Calculated properties

formula & space group & theory & result \\
\hline
ilmenite-type NaBiO3 & - & BLYP & volume of the conventional unit cell (hexagonal axes, Z = 6) 469.2 Å³; volume per atom 15.64 Å³ \\
Mn2CuAl & Pmmm, no. 47 & PBEsol & volume of the conventional unit cell (4 atoms) 49.56 Å³ \\
SrRh3Ga2 & P6/mmm, no. 191 & r2SCAN & volume of the conventional unit cell 106.0 Å³; number of formula units Z 1 \\
KNa2SbS2Se2 & Fmm2, no. 42 & r2SCAN+D3(BJ)-ATM & volume of the conventional unit cell (32 atoms) 842.3 Å³ \\
Sr3SnS4 & I4/mmm, no. 139 & r2SCAN+rVV10 & volume of the conventional unit cell (Z = 2) 424.8 Å³; volume per atom 26.55 Å³ \\
MoTeSe & P63mc & HSE06+D3 & volume of the conventional unit cell 124.4 Å³; number of formula units Z 2 \\
MgCdTe2 & Pmc2_1, no. 26 & PBEsol & volume of the conventional unit cell 270.5 Å³; number of formula units Z 2; volume per atom 33.82 Å³ \\
Na2Tl5Ag3Mg2Hg2S14 & C222, no. 21 & r2SCAN & volume of the conventional unit cell 1446 Å³; number of formula units Z 2; volume per atom 25.82 Å³ \\